{"compound": "CsAgCu2Cl4", "space_group": "I222", "method": "r2SCAN+rVV10", "average Bader volume per Cs atom [Å3]": 35.5, "average Bader volume per Ag atom [Å3]": 22.7, "average Bader volume per Cu atom [Å3]": 17.9, "average Bader volume per Cl atom [Å3]": 29.5}
{"compound": "PbSn3Te4", "space_group": "Pm-3m", "method": "r2SCAN+SOC", "remark": "The undoped crystal's own electrons and holes change the coefficient by 10 μV/K or more up to 10¹⁹ per cm³ at 300 K, up to 10¹⁹ at 600 K and up to 10²⁰ at 900 K, and the second set's often at heavier doping and lower temperature too. Those values hang on the overlap, and on giving electrons and holes the same relaxation time. r2SCAN can close a real gap. HSE06 gives these bands no gap", "S (undoped, 300 K) [uV/K]": 0, "S (undoped, 600 K) [uV/K]": 58, "S (undoped, 900 K) [uV/K]": 96}
{"compound": "HfW2CrN2", "space_group": "P4mm, No. 99", "method": "optB88-vdW", "DOS within ~0.2 eV of EF [states/eV per atom]": 0.362}
{"compound": "CuCoF5", "space_group": "Immm, No. 71", "method": "r2SCAN+U", "average Bader volume per Cu atom [Å3]": 8.7, "average Bader volume per Co atom [Å3]": 8.6, "average Bader volume per F atom [Å3]": 14.7}